{"formula": "orthorhombic La2TiO5", "case": "neutral O vacancy, 4c site (0.26, 0.25, 0.38), under O-rich conditions", "xc": "DFT-r2SCAN", "defect formation enthalpy ΔHf [eV]": 5.84}
{"formula": "In6Al2P5As3", "sg": "P1", "case": "neutral As vacancy (next to 1 Al and 3 In), 32-atom cell, from the pure elements", "xc": "r2SCAN+D4", "remark": "doubtful: it includes the strain energy of another functional's geometry", "defect formation enthalpy ΔHf [eV]": 3.32}
{"formula": "Ge4TeSe3", "sg": "R3m", "case": "neutral Se vacancy, at the Se-rich extreme", "xc": "r2SCAN+rVV10", "defect formation enthalpy ΔHf [eV]": 1.88}
{"formula": "Hf6TiC7 (hafnium titanium carbide)", "sg": "R-3m", "case": "neutral C self-interstitial, vs. pure elements, 42 atoms/cell", "xc": "PET-OMat-S (machine-learned potential)", "defect formation enthalpy ΔHf [eV]": 2.47}
{"formula": "intermetallic Pt2Al3", "sg": "P-3m1", "case": "neutral Pt vacancy, supercell of 45 atoms, under platinum-rich conditions", "xc": "DFT-PBEsol", "defect formation enthalpy ΔHf [eV]": 3.15}
{"formula": "intermetallic Sr7Pd2Ag2", "sg": "Imm2", "case": "neutral Ag antisite on the Sr site (next to 3 Ag), vs. pure elements, 33 atoms/cell", "xc": "DFT-r2SCAN", "defect formation enthalpy ΔHf [eV]": 0.60}
{"formula": "intermetallic Hf4IrCo3", "sg": "R-3m", "case": "neutral Co antisite on the Ir site, vs. pure elements, 32 atoms/cell", "xc": "DFT-r2SCAN", "defect formation enthalpy ΔHf [eV]": 1.42}
{"formula": "intermetallic La2ScPt4Ga3", "sg": "P-4m2", "case": "neutral Sc antisite on the Pt site (site 2 of 3), vs. pure elements, 30 atoms/cell", "xc": "DFT-r2SCAN", "defect formation enthalpy ΔHf [eV]": 0.77}
{"formula": "intermetallic YbCu4Al8", "sg": "Immm", "case": "neutral Al vacancy (14-fold site), vs. pure elements, 26 atoms/cell", "xc": "PET-OMat-S (machine-learned potential)", "defect formation enthalpy ΔHf [eV]": 0.87}
{"formula": "ScTi5N6 (scandium titanium nitride)", "sg": "C2/m", "case": "neutral N vacancy (site 1 of 2), vs. pure elements, 36 atoms/cell", "xc": "DFT-r2SCAN", "defect formation enthalpy ΔHf [eV]": 3.18}
{"formula": "CuCrSe2", "sg": "R3m", "case": "neutral Cu vacancy, Cu-rich", "xc": "DFT-r2SCAN", "defect formation enthalpy ΔHf [eV]": -0.24}
{"formula": "Li2Cu2TeO6", "sg": "C2/m", "case": "neutral Xe interstitial, 33-atom cell, from the pure elements", "xc": "DFT-PBEsol", "defect formation enthalpy ΔHf [eV]": 5.44}
{"formula": "BaAgP3O9", "sg": "P212121", "case": "neutral Ag vacancy, Ag-rich", "xc": "DFT-r2SCAN", "defect formation enthalpy ΔHf [eV]": 1.07}
{"formula": "Ti4GaAlN2", "sg": "P-6m2", "case": "neutral Al vacancy, 32-atom cell, from the pure elements", "xc": "r2SCAN+SOC", "defect formation enthalpy ΔHf [eV]": 3.28}
{"formula": "intermetallic Hf2MnPd9", "sg": "P4/mmm", "case": "neutral Pd vacancy (site 2 of 4), vs. pure elements, 24 atoms/cell", "xc": "DFT-r2SCAN", "defect formation enthalpy ΔHf [eV]": 2.10}
{"formula": "HfSeH2", "sg": "R3m", "case": "neutral Hf vacancy, vs. pure elements, 32 atoms/cell", "xc": "DFT-PBEsol", "defect formation enthalpy ΔHf [eV]": 6.28}
{"formula": "Nb12PtSn3", "sg": "Pmmm", "case": "neutral Nb vacancy (site 5 of 5), 32-atom cell, from the pure elements", "xc": "DFT-r2SCAN", "defect formation enthalpy ΔHf [eV]": 2.25}
{"formula": "intermetallic ScNbPt2Sn2", "sg": "Pmn2_1", "case": "neutral Sc vacancy, vs. pure elements, 24 atoms/cell", "xc": "DFT-r2SCAN", "defect formation enthalpy ΔHf [eV]": 4.62}
{"formula": "Ag2Ti2HfS6 (silver titanium hafnium sulfide)", "sg": "P-31m", "case": "neutral S vacancy, vs. pure elements, 33 atoms/cell", "xc": "DFT (LDA)", "remark": "doubtful: it includes the strain energy of another functional's geometry", "defect formation enthalpy ΔHf [eV]": 3.11}
{"formula": "cubic perovskite BaNbO3", "sg": "Pm-3m", "case": "neutral O vacancy, O-rich", "xc": "DFT-r2SCAN", "defect formation enthalpy ΔHf [eV]": 6.78}
{"formula": "pyroxmangite (MnSiO3)", "sg": "P-1", "case": "neutral O vacancy, site 2i at 0.28 0.62 0.13, O-rich", "xc": "r2SCAN+U", "defect formation enthalpy ΔHf [eV]": 5.45}
{"formula": "SrZn2N2 (strontium zinc nitride)", "sg": "P-3m1", "case": "neutral Zn vacancy, at the Zn-rich extreme", "xc": "DFT-r2SCAN", "defect formation enthalpy ΔHf [eV]": 2.33}
{"formula": "Ti2Ir2Co2GaAl", "sg": "P-4m2", "case": "neutral Co antisite on the Ti site (site 1 of 2), vs. pure elements, 32 atoms/cell", "xc": "PET-OMat-S (machine-learned potential)", "defect formation enthalpy ΔHf [eV]": 2.15}
{"formula": "Y8SbTe4Se3", "sg": "R-3m", "case": "neutral Se vacancy, vs. pure elements, 32 atoms/cell", "xc": "DFT-HSE06", "remark": "doubtful: it includes the strain energy of another functional's geometry", "defect formation enthalpy ΔHf [eV]": 4.63}